r2SCAN predicts that NiIr2Cu (P4mm, #99) has a field gradient's asymmetry (Ni) of 0.00, a field gradient Vzz (Cu) of 0.79 ×10²¹ V/m² and a field gradient's asymmetry (Cu) of 0.00.
r2SCAN predicts that LaHfPt (P4/nmm, #129) has a field gradient's asymmetry (La) of 0.00 and a field gradient's asymmetry (Hf) of 0.00.
r2SCAN gives silver tetrafluoroaurate (I4/mcm, #140) a field gradient's asymmetry (Ag) of 0.00, a field gradient Vzz (F) of 21.1 ×10²¹ V/m² and a field gradient's asymmetry (F) of 0.20.
r2SCAN gives Ta2NbMo (P4/mmm, #123) a field gradient's asymmetry (Mo) of 0.00, a quadrupole coupling size (Mo) of 0.498 MHz and a highest NQR line (Mo) of 0.149 MHz.
r2SCAN gives Pt3GeBi2 (Cmcm, #63) a field gradient's asymmetry (Ge) of 0.99, a quadrupole coupling size (Ge) of 25.0 MHz, a highest NQR line (Ge) of 3.82 MHz, a field gradient Vzz (Bi) of -9.37 ×10²¹ V/m² and a field gradient's asymmetry (Bi) of 0.85.
r2SCAN+U predicts that Cs2LiNpCl6 (Fm-3m, #225) has a field gradient's asymmetry (Cl) of 0.07, a quadrupole coupling size (Cl) of 6.98 MHz and a highest NQR line (Cl) of 3.49 MHz.
r2SCAN predicts that Li2ZrAs2 (P-3m1, #164) has a field gradient's asymmetry (As) of 0.00, a quadrupole coupling size (As) of 5.55 MHz and a highest NQR line (As) of 2.78 MHz.
r2SCAN+rVV10 predicts that chalcopyrite copper gallium telluride has a field gradient's asymmetry (Te) of 0.73.
r2SCAN gives Ta2NiIr (I4/mmm) a field gradient's asymmetry (Ta) of 0.00, a field gradient Vzz (Ni) of -2.38 ×10²¹ V/m² and a field gradient's asymmetry (Ni) of 0.00.
r2SCAN predicts that Cu3FeS4 (P-43m, #215) has a field gradient's asymmetry (S) of 0.00, a quadrupole coupling size (S) of 3.05 MHz and a highest NQR line (S) of 1.53 MHz.
r2SCAN gives Sc2Ni3Zn (P6_3/mmc, #194) a field gradient's asymmetry (Zn) of 0.00, a quadrupole coupling size (Zn) of 13.1 MHz and a highest NQR line (Zn) of 3.94 MHz.
r2SCAN predicts that CuAl2S4 (I-42m) has a field gradient's asymmetry (S) of 0.18, a quadrupole coupling size (S) of 7.84 MHz and a highest NQR line (S) of 3.94 MHz.